Crystal & Symmetry & System & Method & Remark & Result \\
\hline
Li2MnZrSe4 & P2/m, no. 10 & AFM, alternating (100) planes & r²SCAN & - & net magnetization 0.00 μ_B/atom \\
Zn2Ga10Sn & Fmmm, no. 69 & - & r²SCAN & - & number of 3d electrons per zinc atom in filled states 10; band center ε_3d − EF of occupied Zn states -7.87 eV; number of 4s electrons per gallium atom in filled states 1.2; band center ε_4s − EF of occupied Ga states -5.62 eV; number of 4p electrons per gallium atom in filled states 2.0; band center ε_4p − EF of occupied Ga states -4.30 eV \\
AgOs2F12 & P-1, no. 2 & 189Os Mössbauer resonance & r²SCAN+rVV10 & - & Os isomer shift relative to a ¹⁸⁹Ir source -0.06 mm/s \\
CrRh3 & Pmmn, no. 59 & - & PBEsol & - & a-axis length 4.198 angstrom; length of lattice vector b 5.322 angstrom; unit-cell parameter c 4.629 angstrom; mass per unit volume 11.58 g/cm3; mean distance to the closest neighbouring atom 2.593 angstrom \\
Ag3SiS4 & I-42m, no. 121 & - & r²SCAN & - & modulus of rigidity 13.2 GPa; modulus of elasticity in tension 37.2 GPa; Poisson's ratio 0.40; mass per unit volume 4.59 g/cm3; bulk modulus under hydrostatic loading 63.6 GPa; AU 0.95 \\
BaPtSeO6 & P312 & - & r²SCAN & - & E_f -1.34 eV/atom \\
PbTa3S6 & P63/mcm & - & r²SCAN & - & total DOS at the Fermi energy calculated with SOC 0.27 per eV per atom \\
CaLa2Ga & P4mm, no. 99 & - & r²SCAN & - & calculated band gap 0.00 eV \\
ZnGeTeO6 & P312 & - & r²SCAN & - & constant-volume specific heat capacity at 298 K 0.442 kJ/(kg K) \\
PdIn2 & I4/mcm, no. 140 & -1.6% (100) biaxial strain & r²SCAN & - & lowest zone-center optical phonon frequency (negative if imaginary) 72.13 cm-1 \\
SrAl2S4 & Fddd, no. 70 & S interstitial & r²SCAN with HSE06 band edges & - & unpaired electron number in the q = +2 state 0.00; unpaired electron number in the q = +1 state 1; unpaired electron number in the q = 0 state 0.00; unpaired electron number in the q = -2 state 0.00 \\
Y2Ni2Au & P4/mbm, no. 127 & - & r²SCAN & - & bulk elastic modulus 98 GPa \\
VPt2S4Te2 & C2/m, no. 12 & - & HISS & doubtful & D(E) averaged from about 0.2 eV below to about 0.2 eV above EF 0.202 states/eV per atom; spin polarization ratio near the Fermi energy 9.65 % \\
Ba2MnUO6 & Fm-3m & (210) surface, ending in O (out of MnUO4) over Ba2O (out of Ba2O2) and MnUO4 and, on the other side, ending in O (out of Ba2O2) over MnUO3 (out of MnUO4) and Ba2O2 & r²SCAN+U & - & avg. surface energy γs 0.92 J/m²; occupied surface-state energy relative to the VBM 0.27 eV; mean tensile surface stress averaged over in-plane directions 0.9 N/m \\
Y2MgRh5Ge2 & P4/mbm, no. 127 & - & r²SCAN & - & interband imaginary permittivity ε″ at 3 eV 9.5; interband imaginary permittivity ε″ at 5 eV 8.4 \\
NaRhS2 & R3m & - & r²SCAN & - & mass per unit volume 4.395 g/cm3; mean distance to the closest neighbouring atom 2.517 angstrom; a-axis length 3.596 angstrom; unit-cell parameter c 19.24 angstrom; Na-site bond length averaged over the 16 nearest neighbours 3.344 angstrom \\
LiNi2TeO6 & R3, no. 146 & - & r²SCAN+U shifted to the HSE06 gap & - & long-wavelength index of refraction 2.21; high-frequency dielectric constant 4.88; refractive index at a wavelength of 589 nm 2.44; long-wavelength Δn 0.375; birefringence Δn at 589 nm 0.616; lowest photon energy with direct absorption coefficient α_dir ≥ 1 μm⁻¹ 2.40 eV \\
Ca2Pd3Sb2 & C2/m & (100) surface, 14.9 Å film & optB88-vdW & - & work function Φ 3.43 eV \\
AuAsS & Pca21, no. 29 & - & r²SCAN+rVV10 & - & square root of the per-axis mean-square displacement (MSD) of Au at 0 K 0.035 angstrom; square root of the per-axis mean-square displacement (MSD) of As at 0 K 0.042 angstrom; square root of the per-axis mean-square displacement (MSD) of S at 0 K 0.051 angstrom \\
YCm5N6 & C2/m, no. 12 & - & r²SCAN & - & total moment μ_tot 34.98 μB per formula unit; saturation magnetisation μ_0M_s 2.16 T; spin polarisation at the Fermi level 61 % \\
TaVRhIr & I-4m2, no. 119 & - & r²SCAN & - & Vzz at the V nucleus -0.38 ×10²¹ V/m²; V quadrupolar asymmetry parameter ηQ 0.88 \\
Gd3Ag4Cd2 & Amm2 & - & r²SCAN & - & calculated band gap 0.00 eV \\
Cd2ZnS3 & Imm2, no. 44 & - & r²SCAN & - & largest ωLO among the polar modes 325 cm-1 \\
orthorhombic-I ZrO2 & - & - & r²SCAN shifted to the HSE06 gap & - & lowest photon energy with direct absorption coefficient α_dir ≥ 1 μm⁻¹ 5.62 eV; calculated blueshift of the absorption onset from the bandgap 0.24 eV; lowest photon energy with direct absorption coefficient α_dir ≥ 10 μm⁻¹ 6.14 eV; absorption coefficient at 589 nm from direct transitions 0.00 per μm; ideal solar cell efficiency for a 0.5 μm thick absorber with direct absorption only 0.0 % \\
CdGa4As4Se & R3m, no. 160 & - & r²SCAN & - & Kurtz–Perry effective second-harmonic generation coefficient dKP 106 pm/V; max. d_SHG (all polarizations parallel) 148 pm/V; Miller coefficient 0.110 pm/V \\
Sc4HfAg & P4/mmm, no. 123 & - & r²SCAN & - & absolute value of the spin moment μS at the Sc site (SOC included) 0.27 μ_B \\
GaAlN2 & Pmc21 & Fe on Ga's site & r²SCAN with HSE06 band edges & - & unpaired electron number in the q = +2 state 3; unpaired electron number in the q = +1 state 4; unpaired electron number in the q = 0 state 5; unpaired electron number in the q = -1 state 4 \\
CdO & P63mc & - & r²SCAN + SOC & The undoped crystal's own electrons and holes change the coefficient by 10 μV/K or more up to 10¹⁹ per cm³ at 300 K, up to 10²⁰ at 600 K and up to 10²⁰ at 900 K, and the second set's often at heavier doping and lower temperature too. Those values, of which some even have their sign reversed, hang on the gap, and on giving electrons and holes the same relaxation time. r2SCAN usually makes a gap too narrow & Seebeck coefficient S of the undoped material at room temperature -137 μV K⁻¹; Seebeck coefficient S of the undoped material at 600 K -104 μV K⁻¹; Seebeck coefficient S of the undoped material at 900 K -94 μV K⁻¹ \\
ScPd2Si3 & C2/m, no. 12 & - & r²SCAN & - & ⟨V_Bader⟩(Sc) 11.7 Å^3; ⟨V_Bader⟩(Pd) 20.2 Å^3; ⟨V_Bader⟩(Si) 15.3 Å^3 \\
K5AuO2Te & P4/mmm, no. 123 & - & r²SCAN+rVV10 & - & E_f -1.21 eV/atom \\
Sc2Ru3Pt & R-3m, no. 166 & - & SevenNet-0 (machine-learned potential) & - & E_f -0.58 eV/atom \\
AgTiF5 & Immm, no. 71 & - & r²SCAN + SOC & - & Seebeck coefficient at zero doping and 900 K with 1/τ(E) ∝ DOS(E) -395 μV K⁻¹ \\